Calculated properties

With r2SCAN, we obtain for the (11-21) surface of LaMgGa (P-62m) an adsorption energy of whole NH3 in r2SCAN of -0.86 eV.
With r2SCAN, we obtain for a tetragonal CeZnSbO(102) slab (P4/nmm, no. 129) an adsorption energy of whole NH3 in r2SCAN of -0.77 eV.